HfTiAg2 (110) (#99), d_slab = 4.7 Å | PBEsol | density of states within about 0.2 eV of the Fermi energy: 1.293 states/eV per atom
bcc Sn (Im-3m), at 4.5 GPa | SCAN | density of states within about 0.2 eV of the Fermi energy: 0.507 states/eV per atom | average Fermi velocity: 16.54 10⁵ m/s
Ta2ZrAsP2 (Amm2) | PBEsol | density of states within about 0.2 eV of the Fermi energy: 0.737 states/eV per atom | G_Hill: 98.81 GPa | Hill-averaged Young's modulus: 250.0 GPa | unscreened plasma energy averaged over polarisation directions: 3.034 eV | direction-averaged resistivity scaling figure of merit (ρ0λ): 15.91 10⁻¹⁶ Ω m² | νH: 0.265
NiAuSnSb, (11-20) film, about 10 Å thick (on the ordered crystal's own axes), with Ge for the outermost Sn | rev-vdW-DF2 | density of states within about 0.2 eV of the Fermi energy: 0.536 states/eV per atom
Ni4BC (#123), lattice fixed to that of Ag4BC | r2SCAN | density of states within about 0.2 eV of the Fermi energy: 0.522 states/eV per atom
Y2WMoSi2C (#8), +2% [001] uniaxial strain, lateral dimensions fixed | HSE06 | density of states within about 0.2 eV of the Fermi energy: 0.154 states/eV per atom
Hf2MoPt (#225) | r2SCAN | density of states within about 0.2 eV of the Fermi energy: 0.317 states/eV per atom | average Fermi velocity: 4.259 10⁵ m/s | unscreened plasma energy averaged over polarisation directions: 3.320 eV | direction-averaged resistivity scaling figure of merit (ρ0λ): 22.17 10⁻¹⁶ Ω m²
MnFe4 (001) (#69), d_slab = 9.9 Å | HSEsol | density of states within about 0.2 eV of the Fermi energy: 0.547 states/eV per atom | spin polarization around the Fermi energy: -61.78 % | highest spin magnetic moment among all atomic sites: 3.466 μB
Ni2B (#140), pressurized to 1.5 GPa | HSE06 | density of states within about 0.2 eV of the Fermi energy: 0.372 states/eV per atom
MgLaAg2 (#225) | HSE06 | density of states within about 0.2 eV of the Fermi energy: 0.801 states/eV per atom | average Fermi velocity: 5.127 10⁵ m/s
V2Co3 (#139) | LDA | density of states within about 0.2 eV of the Fermi energy: 1.069 states/eV per atom | spin polarization around the Fermi energy: -18.87 % | highest spin magnetic moment among all atomic sites: 0.910 μB
Co3NiCu2 (11-20) (#187), d_slab = 7.4 Å | PBEsol | density of states within about 0.2 eV of the Fermi energy: 1.004 states/eV per atom | spin polarization around the Fermi energy: -61.21 % | highest spin magnetic moment among all atomic sites: 1.906 μB
ZrTaZn (#74) | r2SCAN | density of states within about 0.2 eV of the Fermi energy: 0.877 states/eV per atom | unscreened plasma energy averaged over polarisation directions: 3.171 eV | direction-averaged resistivity scaling figure of merit (ρ0λ): 16.49 10⁻¹⁶ Ω m²
A15 Mo3Si (#223) | M11-L (remark: doubtful) | density of states within about 0.2 eV of the Fermi energy: 0.464 states/eV per atom
Ru2Pt (#155) | rMS-RPBEl | density of states within about 0.2 eV of the Fermi energy: 1.066 states/eV per atom
MgY2Rh (#123) | PBEsol | density of states within about 0.2 eV of the Fermi energy: 0.840 states/eV per atom | G_Hill: 21.35 GPa | Hill-averaged Young's modulus: 56.93 GPa | C11: 105.6 GPa | C12: 57.04 GPa | C13: 50.24 GPa
Y3As2 (#166) | r²SCAN+D3(BJ)+SOC | density of states within about 0.2 eV of the Fermi energy: 0.761 states/eV per atom
VPd5 (Cmmm), (010) surface, 22.8 Å film | PBEsol | density of states within about 0.2 eV of the Fermi energy: 1.018 states/eV per atom | spin polarization around the Fermi energy: 26.03 % | highest spin magnetic moment among all atomic sites: 0.556 μB
MnCoPd2Ni2 (P2/m), +0.75% uniaxial strain along [010] | PBEsol | density of states within about 0.2 eV of the Fermi energy: 1.122 states/eV per atom | spin polarization around the Fermi energy: -25.65 % | highest spin magnetic moment among all atomic sites: 3.236 μB | energy difference ΔE with respect to the unstrained lattice: 0.416 meV per atom | uniaxial normal stress (compression negative): 1.339 GPa
PdSe (#194) | PBEsol | density of states within about 0.2 eV of the Fermi energy: 0.485 states/eV per atom | average Fermi velocity: 4.694 10⁵ m/s | G_Hill: 13.57 GPa | Hill-averaged Young's modulus: 39.38 GPa | C11: 147.8 GPa | C12: 136.3 GPa
A15 Ta3Au, under uniaxial strain of -0.5% in the [001] direction | HSE06 | density of states within about 0.2 eV of the Fermi energy: 1.091 states/eV per atom | energy difference ΔE with respect to the unstrained lattice: 0.502 meV per atom | uniaxial normal stress (compression negative): -1.837 GPa
FeAlSi2 (#63) | r2SCAN | density of states within about 0.2 eV of the Fermi energy: 0.339 states/eV per atom
AuBiTe2 (#166) | AM05 | density of states within about 0.2 eV of the Fermi energy: 0.404 states/eV per atom | average Fermi velocity: 8.276 10⁵ m/s
LaYNi2Ge4 (#38), +1.5% (001) biaxial strain, out-of-plane dimension fixed | N12 | density of states within about 0.2 eV of the Fermi energy: 0.483 states/eV per atom
TiMoGe4 (#22) | HSEsol | density of states within about 0.2 eV of the Fermi energy: 0.296 states/eV per atom
Fe2MnNi (#225) | WC | density of states within about 0.2 eV of the Fermi energy: 1.383 states/eV per atom | average Fermi velocity: 1.537 10⁵ m/s | spin polarization around the Fermi energy: -11.13 % | highest spin magnetic moment among all atomic sites: 2.647 μB
alpha′-Ag3In (111) (#221), d_slab = 4.8 Å | optB86b-vdW (remark: doubtful: the k-mesh, or the interpolation on it, may be too coarse) | density of states within about 0.2 eV of the Fermi energy: 0.155 states/eV per atom
LiTiPb2O6 (#146), +3% [1-100] uniaxial strain, lateral dimensions fixed | PBEsol | density of states within about 0.2 eV of the Fermi energy: 0.280 states/eV per atom | energy difference ΔE with respect to the unstrained lattice: 5.466 meV per atom | uniaxial normal stress (compression negative): 5.031 GPa
Cu2Te (#63) | r²SCAN+D4+SOC | density of states within about 0.2 eV of the Fermi energy: 0.414 states/eV per atom
ZrTiVN3 (#156), biaxially strained by -4.5% in the (11-20) plane | rSCAN | density of states within about 0.2 eV of the Fermi energy: 0.534 states/eV per atom
NbFeIrNi (Pmmm), -4.5% biaxial strain in the (001) plane | PBEsol+SOC | density of states within about 0.2 eV of the Fermi energy: 0.815 states/eV per atom | highest spin magnetic moment among all atomic sites: 1.152 μB | largest absolute orbital contribution to an atom's magnetic moment: 0.057 μB
Ti4Mn3Rh (#123), under uniaxial strain of -4.5% in the [110] direction | r²SCAN-L (remark: doubtful: the average over energy may be far from the value at the Fermi level itself, and can even change the other way) | density of states within about 0.2 eV of the Fermi energy: 0.841 states/eV per atom